DFT results

r2SCAN+rVV10 predicts that WS2 on SnSe has a binding energy of 20.09 meV/Å², a spacing of 3.336 Å and an interface dipole of 0.062 eV. r2SCAN+rVV10 with HSE06 band edges gives a promethium-on-gold substitution in orthorhombic AlAuTe2 (Ibam) (remark: further charges may be stable) a zero phonon line (hole capture at charge +1) of 0.85 eV, a relaxation energy (hole capture at charge +1) of 0.44 eV, a mean phonon energy (hole capture at charge +1) of 15 meV, a lower bound on the Huang Rhys factor (hole capture at charge +1) of 30.2, a classical barrier to nonradiative capture (hole capture at charge +1) of 0.10 eV and an emission peak if radiative (hole capture at charge +1) of 0.42 eV. r2SCAN+rVV10 and r2SCAN gives monoclinic Sn2SeS3 (Pm) (remark: signs depend on the cell's orientation) a piezoelectric stress coefficient (e31) of 0.00 C/m², a piezoelectric stress coefficient (e32) of 0.07 C/m², a piezoelectric stress coefficient (e33) of -0.07 C/m² and a piezoelectric stress coefficient (e35) of 0.03 C/m². r2SCAN meta-GGA gives monoclinic Ni3Mo2O11Te (C2/m) a shear modulus of 54 GPa and a Young's modulus of 139 GPa. r2SCAN+rVV10 gives monoclinic Sc2SrSe4 (P2/m) a volume of 26.8 Å³ per atom. SCAN predicts that cubic potassium hexabromoosmate(IV) (+2% uniaxial strain along [111]) has a computed band gap of 0.00 eV. r2SCAN meta-GGA gives hexagonal VPrGe3 (P6_3/mmc) an electrons per atom (filled shells, Pr 5d) of 2.2, a band centre from the Fermi level (filled shells, Pr 5d) of -3.35 eV, an electrons per atom (filled shells, V 3d) of 4.0, a band centre from the Fermi level (filled shells, V 3d) of -1.62 eV, an electrons per atom (filled shells, Ge 4s) of 1.4 and a band centre from the Fermi level (filled shells, Ge 4s) of -8.83 eV. r2SCAN meta-GGA gives tetragonal InBa4O (I4_1/a) a site moments (In) of -0.13 μB.